Calculated properties

Formula	Symmetry	System	Functional	Remark	Result
monoclinic TeSe2	C2/m	-	r2SCAN+rVV10	-	EFG Vzz (Te) -112 ×10²¹ V/m²; EFG asymmetry (Te) 0.04; EFG Vzz (Se) 37.2 ×10²¹ V/m²; EFG asymmetry (Se) 0.03
orthorhombic LiVWS4	Pmma	-	r2SCAN+rVV10	-	net spin moment 0.0 μB/atom
trigonal lutetium oxysulfide	P-3m1	conduction electrons	HSE06 + SOC	-	(S²σ/τ)_max at T = 300 K 7.9 ×10¹⁰ W/(m K² s); (S²σ/τ)_max at T = 600 K 25 ×10¹⁰ W/(m K² s); (S²σ/τ)_max at T = 900 K 48 ×10¹⁰ W/(m K² s)
cubic TiPtSi	F-43m	-	r2SCAN	-	largest linear electro-optic coefficient 1.05 pm/V; max. electro-optic FOM (n³r) 69.0 pm/V; largest electro-optic n³r normalised to the permittivity along the field 3.20 pm/V; refractive index n 4.033
amorphous In0.64Zn0.22Sn0.14Ox	-	-	r2SCAN+rVV10	a learned potential made the glass	mass density (ρ) 6.63 g/cm3
cubic La5Fe3Al2	I213	-	r2SCAN	-	relative change in magnetic moment per unit volumetric strain, (dM/M)/(dV/V) 1.55; B 43.1 GPa
triclinic RuMo2Se4	P-1	-	HSE06 + SOC	-	carrier concentration n = p in the undoped material at 600 K 1.6e+16 per cm³; carrier concentration n = p in the undoped material at 900 K 5.9e+17 per cm³
MgSnN2	I-42d	-	r2SCAN	-	electron eff. mass (ab plane) 0.18 m0; electron effective mass me* along the c direction 0.18 m0